Computed values

Cu4Ge [Imma] | r²SCAN | unscreened Drude plasma energy 6.53 eV | smallest principal Drude plasma energy ħω_p 6.07 eV | lowest plasmon energy ħω_pl 15.76 eV | plasmonic figure of merit −ε′/ε″ at 633 nm 0.80 | solar absorptance of an opaque sample 29 % | fraction of daylight transmitted by a 10-nm-thick film 28 %
Fe2NbGe [Fm-3m] | r²SCAN | unscreened Drude plasma energy 3.72 eV | lowest plasmon energy ħω_pl 16.67 eV | solar absorptance of an opaque sample 46 % | fraction of daylight transmitted by a 10-nm-thick film 22 % | ⟨ε2^inter⟩ (800–2500 nm) 24
ScNiRuZn [Pmmm, orthorhombic] | r²SCAN | unscreened Drude plasma energy 4.51 eV | smallest principal Drude plasma energy ħω_p 3.95 eV | lowest plasmon energy ħω_pl 13.97 eV | plasmonic figure of merit −ε′/ε″ at 633 nm 0.05 | solar absorptance of an opaque sample 44 % | fraction of daylight transmitted by a 10-nm-thick film 21 %
Nb2RhIr [P4/mmm, tetragonal] | r²SCAN | unscreened Drude plasma energy 7.68 eV | lowest plasmon energy ħω_pl 12.62 eV | solar absorptance of an opaque sample 35 % | fraction of daylight transmitted by a 10-nm-thick film 12 % | hyperbolic window width 0.00 eV | ⟨ε2^inter⟩ (800–2500 nm) 20
Pd3Au12Zn [P4/mmm, tetragonal] | r²SCAN | unscreened Drude plasma energy 6.85 eV | smallest principal Drude plasma energy ħω_p 6.73 eV | plasmonic figure of merit −ε′/ε″ at 633 nm 0.77 | solar absorptance of an opaque sample 29 % | fraction of daylight transmitted by a 10-nm-thick film 35 % | hyperbolic window width 0.00 eV
Y2Ru2In [P4/mbm] | r²SCAN | unscreened Drude plasma energy 3.02 eV | smallest principal Drude plasma energy ħω_p 2.63 eV | lowest plasmon energy ħω_pl 13.44 eV | solar absorptance of an opaque sample 42 % | fraction of daylight transmitted by a 10-nm-thick film 18 % | hyperbolic window width 0.00 eV
Hf5Cu3 [P4/mmm, tetragonal] | r²SCAN | unscreened Drude plasma energy 3.29 eV | smallest principal Drude plasma energy ħω_p 2.61 eV | lowest plasmon energy ħω_pl 16.08 eV | solar absorptance of an opaque sample 43 % | fraction of daylight transmitted by a 10-nm-thick film 23 % | hyperbolic window width 0.00 eV
AlZr6N4 [Cmcm] | r²SCAN | unscreened Drude plasma energy 3.04 eV | smallest principal Drude plasma energy ħω_p 2.31 eV | lowest plasmon energy ħω_pl 15.54 eV | plasmonic figure of merit −ε′/ε″ at 633 nm 0.24 | solar absorptance of an opaque sample 43 % | fraction of daylight transmitted by a 10-nm-thick film 30 %
La2YCoBi [P4/mmm, tetragonal] | r2SCAN+rVV10 | unscreened Drude plasma energy 3.77 eV | smallest principal Drude plasma energy ħω_p 3.02 eV | lowest plasmon energy ħω_pl 12.36 eV | solar absorptance of an opaque sample 50 % | fraction of daylight transmitted by a 10-nm-thick film 29 % | hyperbolic window width 0.00 eV
LuAgSn [P-62m, hexagonal] | r²SCAN | unscreened Drude plasma energy 1.85 eV | smallest principal Drude plasma energy ħω_p 1.51 eV | lowest plasmon energy ħω_pl 13.72 eV | solar absorptance of an opaque sample 49 % | fraction of daylight transmitted by a 10-nm-thick film 20 % | hyperbolic window width 0.00 eV
Ti2Sn3 [Cmce, orthorhombic] | r²SCAN | unscreened Drude plasma energy 2.22 eV | smallest principal Drude plasma energy ħω_p 1.70 eV | lowest plasmon energy ħω_pl 15.93 eV | solar absorptance of an opaque sample 43 % | fraction of daylight transmitted by a 10-nm-thick film 21 % | hyperbolic window width 0.00 eV
YRh2Al3 [P6/mmm, hexagonal] | r²SCAN | unscreened Drude plasma energy 4.83 eV | smallest principal Drude plasma energy ħω_p 3.83 eV | lowest plasmon energy ħω_pl 16.50 eV | plasmonic figure of merit −ε′/ε″ at 633 nm 0.42 | solar absorptance of an opaque sample 40 % | fraction of daylight transmitted by a 10-nm-thick film 43 %
BaCa2Ag2In2 [R-3m, rhombohedral] | r²SCAN | unscreened Drude plasma energy 3.38 eV | smallest principal Drude plasma energy ħω_p 0.99 eV | lowest plasmon energy ħω_pl 9.32 eV | plasmonic figure of merit −ε′/ε″ at 633 nm 0.49 | solar absorptance of an opaque sample 43 % | fraction of daylight transmitted by a 10-nm-thick film 42 %
Sc6Sn2Si [P-62m, hexagonal] | r²SCAN | unscreened Drude plasma energy 1.66 eV | smallest principal Drude plasma energy ħω_p 1.19 eV | lowest plasmon energy ħω_pl 14.45 eV | solar absorptance of an opaque sample 53 % | fraction of daylight transmitted by a 10-nm-thick film 27 % | hyperbolic window width 0.00 eV
Ta2WMn [Pmma] | r²SCAN | unscreened Drude plasma energy 5.74 eV | smallest principal Drude plasma energy ħω_p 5.12 eV | lowest plasmon energy ħω_pl 23.03 eV | solar absorptance of an opaque sample 39 % | fraction of daylight transmitted by a 10-nm-thick film 16 % | hyperbolic window width 0.00 eV
Sc3Ni2Ga [P4/mmm] | r²SCAN | unscreened Drude plasma energy 4.93 eV | smallest principal Drude plasma energy ħω_p 4.00 eV | lowest plasmon energy ħω_pl 13.73 eV | solar absorptance of an opaque sample 46 % | fraction of daylight transmitted by a 10-nm-thick film 34 % | hyperbolic window width 0.00 eV
Sc4RuCu2Al [R-3m, rhombohedral] | r²SCAN | unscreened Drude plasma energy 3.78 eV | smallest principal Drude plasma energy ħω_p 3.04 eV | lowest plasmon energy ħω_pl 13.28 eV | solar absorptance of an opaque sample 43 % | fraction of daylight transmitted by a 10-nm-thick film 28 % | hyperbolic window width 0.00 eV
Ca3Pd3Ga2 [Cmcm] | r²SCAN | unscreened Drude plasma energy 3.53 eV | smallest principal Drude plasma energy ħω_p 2.15 eV | lowest plasmon energy ħω_pl 10.94 eV | plasmonic figure of merit −ε′/ε″ at 633 nm 0.82 | solar absorptance of an opaque sample 33 % | fraction of daylight transmitted by a 10-nm-thick film 38 %
LaNi2Ga2 [P4/nmm] | r²SCAN | unscreened Drude plasma energy 4.13 eV | smallest principal Drude plasma energy ħω_p 2.73 eV | lowest plasmon energy ħω_pl 13.39 eV | plasmonic figure of merit −ε′/ε″ at 633 nm 0.44 | solar absorptance of an opaque sample 37 % | fraction of daylight transmitted by a 10-nm-thick film 31 %
Zr2AgIn [I4/mmm, tetragonal] | r²SCAN | unscreened Drude plasma energy 4.56 eV | smallest principal Drude plasma energy ħω_p 3.15 eV | lowest plasmon energy ħω_pl 12.99 eV | solar absorptance of an opaque sample 45 % | fraction of daylight transmitted by a 10-nm-thick film 31 % | hyperbolic window width 0.00 eV
LaCuI [P-3m1, trigonal] | r2SCAN+rVV10 | unscreened Drude plasma energy 2.09 eV | smallest principal Drude plasma energy ħω_p 0.30 eV | lowest plasmon energy ħω_pl 13.91 eV | solar absorptance of an opaque sample 63 % | fraction of daylight transmitted by a 10-nm-thick film 69 % | hyperbolic window width 0.17 eV
La2Ir4CuSn3 [P-4m2] | r²SCAN | unscreened Drude plasma energy 3.25 eV | smallest principal Drude plasma energy ħω_p 2.30 eV | lowest plasmon energy ħω_pl 14.08 eV | plasmonic figure of merit −ε′/ε″ at 633 nm 0.12 | solar absorptance of an opaque sample 45 % | fraction of daylight transmitted by a 10-nm-thick film 26 %
BaMg2In [P4/nmm, tetragonal] | r²SCAN | unscreened Drude plasma energy 3.34 eV | smallest principal Drude plasma energy ħω_p 2.39 eV | lowest plasmon energy ħω_pl 9.72 eV | plasmonic figure of merit −ε′/ε″ at 633 nm 0.57 | solar absorptance of an opaque sample 38 % | fraction of daylight transmitted by a 10-nm-thick film 30 %
CaRhPtGe2 [I-4m2, tetragonal] | r²SCAN | unscreened Drude plasma energy 4.01 eV | smallest principal Drude plasma energy ħω_p 3.78 eV | lowest plasmon energy ħω_pl 14.73 eV | plasmonic figure of merit −ε′/ε″ at 633 nm 0.20 | solar absorptance of an opaque sample 45 % | fraction of daylight transmitted by a 10-nm-thick film 36 %
BaCoIrP2 [I-4m2, tetragonal] | r²SCAN | unscreened Drude plasma energy 4.07 eV | smallest principal Drude plasma energy ħω_p 3.71 eV | lowest plasmon energy ħω_pl 13.47 eV | plasmonic figure of merit −ε′/ε″ at 633 nm 0.01 | solar absorptance of an opaque sample 52 % | fraction of daylight transmitted by a 10-nm-thick film 42 %
Nb2P5 [Pnma] | r²SCAN | unscreened Drude plasma energy 2.51 eV | smallest principal Drude plasma energy ħω_p 2.44 eV | solar absorptance of an opaque sample 55 % | fraction of daylight transmitted by a 10-nm-thick film 25 % | hyperbolic window width 0.00 eV | ⟨ε2^inter⟩ (800–2500 nm) 15
Mg2NbRh3 [P4/mmm, tetragonal] | r²SCAN | unscreened Drude plasma energy 2.91 eV | lowest plasmon energy ħω_pl 13.82 eV | solar absorptance of an opaque sample 42 % | fraction of daylight transmitted by a 10-nm-thick film 24 % | hyperbolic window width 0.00 eV | ⟨ε2^inter⟩ (800–2500 nm) 45
Ca3Ag2In4 [C2/m, monoclinic] | r²SCAN | unscreened Drude plasma energy 3.74 eV | smallest principal Drude plasma energy ħω_p 2.98 eV | lowest plasmon energy ħω_pl 11.13 eV | plasmonic figure of merit −ε′/ε″ at 633 nm 0.49 | solar absorptance of an opaque sample 39 % | fraction of daylight transmitted by a 10-nm-thick film 26 %
Sc3PtAl3Sn2 [P-62m, hexagonal] | r²SCAN | unscreened Drude plasma energy 3.30 eV | smallest principal Drude plasma energy ħω_p 2.63 eV | lowest plasmon energy ħω_pl 14.91 eV | solar absorptance of an opaque sample 50 % | fraction of daylight transmitted by a 10-nm-thick film 24 % | hyperbolic window width 0.00 eV
TiIrZn [P-3m1, trigonal] | r²SCAN | unscreened Drude plasma energy 2.69 eV | smallest principal Drude plasma energy ħω_p 2.11 eV | lowest plasmon energy ħω_pl 15.40 eV | solar absorptance of an opaque sample 44 % | fraction of daylight transmitted by a 10-nm-thick film 20 % | hyperbolic window width 0.00 eV
LaYIn2 [P4/mmm, tetragonal] | r²SCAN | unscreened Drude plasma energy 3.57 eV | lowest plasmon energy ħω_pl 11.96 eV | plasmonic figure of merit −ε′/ε″ at 633 nm 0.23 | solar absorptance of an opaque sample 39 % | fraction of daylight transmitted by a 10-nm-thick film 20 % | hyperbolic window width 0.00 eV
CaLaIr2Al [Imm2, orthorhombic] | r²SCAN | unscreened Drude plasma energy 3.66 eV | smallest principal Drude plasma energy ħω_p 2.48 eV | lowest plasmon energy ħω_pl 12.32 eV | solar absorptance of an opaque sample 47 % | fraction of daylight transmitted by a 10-nm-thick film 33 % | hyperbolic window width 0.00 eV